Formula & Space group & Theory & Volume-specific absorption cross-section σ_abs/V of a small sphere in H₂O (400–700 nm) [μm²/μm³] & Volume-specific absorption cross-section σ_abs/V of a small sphere in H₂O (700–1350 nm) [μm²/μm³] \\
\hline
CaZn3Ga2 & Immm & r2SCAN & 10 & 4.1 \\
PrFe4P12 & Im-3 & r2SCAN & 5.0 & 0.85 \\
Ca3Cu2Zn2Si4 & Immm, orthorhombic & r2SCAN & 13 & 9.0 \\
La8PtCu2 & C2/m & r2SCAN & 20 & 3.8 \\